Calculated properties

Within r2SCAN+U, LiInMo3O8 in P3m1 is found to have a density ρ of 6.23 g cm⁻³ and a ΔE vs. competing phases of 72 meV atom⁻¹.

Within HSE06, Au6 Cs2 Li1 Sc1 in Fm-3m is found to have a computed bandgap of 0.00 eV.